formula; symmetry; case; method; surface energy σ [J/m2]
Mn7Pt9 intermetallic; I4/mmm, tetragonal; (101) surface plane; r²SCAN; 2.04
Ti5GeN4; P63/mmc, hexagonal; (10-16) surface plane; r²SCAN; 1.98